Y2CuAl in P4/mmm by DFT-LDA => cell volume V 82.90 Å³, number of atoms in the cell 4